Calculated properties

With r2SCAN, we obtain for LiCu3HfSe4 (P-43m) an E above hull of 23 meV atom⁻¹, a cohesive energy of 4.13 eV/atom, a crystallographic density D_x of 5.90 g/cm^3 and a ΔE_f with SOC of -0.824 eV/atom. With r2SCAN, we obtain for BaCm(CO3)2F (#166) an E above hull of 0.0 meV atom⁻¹, a cohesive energy of 6.19 eV/atom, a crystallographic density D_x of 6.26 g/cm^3, a total magnetic moment of 0.00 μB per formula unit and a ΔE_f with SOC of -2.637 eV/atom. Calculations on C13H11N3OS (#2) with r2SCAN+rVV10 yield an E above hull of 256 meV atom⁻¹, a cohesive energy of 5.07 eV/atom and a crystallographic density D_x of 1.43 g/cm^3. With r2SCAN, we obtain for Ba2Cu2CoO2S2 (I4/mmm) an E above hull of 90 meV atom⁻¹, a cohesive energy of 4.67 eV/atom and a crystallographic density D_x of 5.95 g/cm^3.